Simulation summary

When GeBiSbTe₄ in R3m is calculated with rev-vdW-DF2, the unit-cell volume (hexagonal axes) is 670.1 Å³, the number of formula units Z is 3 and the volume per atom is 31.91 Å³.